Computed values

wurtzite boron monoarsenide / r2SCAN / powder d_eff 5.47 pm/V / largest second-harmonic generation d coefficient for all-parallel polarisations 10.3 pm/V / Miller's rule coefficient Δ 0.010 pm/V
Ga2HfRh (Cmcm, No. 63) / r2SCAN / color coordinate L* 74 / CIELAB a* 6 / color parameter b* 1 / CIELAB chroma C* 6